Formula; Space group; Case; Theory; E(-/2-) - E_VBM [eV]; E_CBM - E(-/2-) [eV]; E(2-/3-) - E_VBM [eV]; E_CBM - E(2-/3-) [eV]
LaGaTe₂; P2₁/m; Te vacancy (V_Te), 2e (0.72, 0.25, 0.93); r2SCAN+rVV10 with HSE06 band edges; 0.99; 0.53; 1.15; 0.37